Computed values

At the PET-MAD-S 1.6 (machine-learned potential) level, a Se-for-As substitution (Se(As)) in tetragonal Cu3AsS4 (1 out of 4) shows a substitution energy of 1.50 eV.
At the r2SCAN+rVV10 level, Bi substituting for Al in CsCl-type RhAl (1 in 16) shows a substitution energy of 4.98 eV.
At the r2SCAN level, a Ge-for-Se substitution (Ge(Se)) (site 1 of 2) in 4Hb-TaSe2 in No. 194 (1 out of 24) (remark: doubtful: it includes the strain energy of another functional's geometry) shows a substitution energy of 2.32 eV.